Simulation summary

orthorhombic GeMg$_{2}$N$_{4}$Si [Pmn2$_{1}$], point defect C$_{\mathrm{N}}$, site 4b at 0.24 0.81 0.09, in the growth that favours it most by r2SCAN with HSE06 band edges (remark: further charges may be stable) => E$_{form}$ at the VBM (q = 0) 2.79 eV, E$_{form}$ at the VBM (q = -1) 4.65 eV
spinel Y2CdSe4 [Fd-3m] by r2SCAN+rVV10 => formation energy -1.77 eV/atom
monoclinic LaNiZn [C2/m] by DFT-r2SCAN => σ$_{abs}$/V for a small spherical nanoparticle in water at λ = 400–700 nm 16 μm²/μm³, σ$_{abs}$/V for a small spherical nanoparticle in water at λ = 700–1350 nm 5.5 μm²/μm³
orthorhombic BiPd$_{5}$Sc$_{6}$ [Immm] by DFT-r2SCAN => stiffness matrix element C$_{11}$ 159 GPa, stiffness matrix element C$_{12}$ 93.6 GPa, stiffness matrix element C$_{13}$ 78.3 GPa, stiffness matrix element C$_{22}$ 137 GPa, stiffness matrix element C$_{23}$ 82.8 GPa, stiffness matrix element C$_{33}$ 138 GPa
antifluorite GeMg$_{2}$ by BEEF-vdW, with its ensemble's spread => formation energy -0.24 eV/atom [expt.: formation enthalpy -115 kJ/mol, or -0.398 eV/atom]
FrH2 [C2/m] by r2SCAN+rVV10 shifted to the HSE06 gap => n(589 nm) at 18° from c 1.77, refractive index for 589 nm light polarised parallel to the b-axis 1.78, real part of the refractive index at 589 nm with the electric field 22° off the a axis 1.82
trigonal BiFS [P3m1] by r2SCAN+rVV10 => ab-plane effective electron mass 0.44 m_e, electron effective mass m$_{e}$* along the c direction 0.42 m_e
monoclinic Cl$_{2}$O$_{6}$Se$_{2}$Sr$_{3}$ [C2] by DFT-r2SCAN => shear modulus of elasticity 20 GPa, elastic modulus 52 GPa